{"compound": "triclinic La₂W₂O₉", "method": "hybrid DFT (HSE06)", "unit cell volume [Å³]": 352.6, "number of formula units Z": 2}
{"compound": "K1 Ni1 S4 U1", "space_group": "No. 11", "method": "DFT (r2SCAN)", "unit cell volume (Z = 2) [Å³]": 319.6, "volume per atom [Å³]": 22.83}
{"compound": "S3 Te1 V1 W1", "space_group": "No. 31", "method": "PBE+D3(BJ)", "unit cell volume [Å³]": 224.3, "number of formula units Z": 2}
{"compound": "MoB4", "space_group": "Immm", "method": "DFT (PBE)", "unit cell volume (Z = 2) [Å³]": 85.11, "volume per atom [Å³]": 8.511}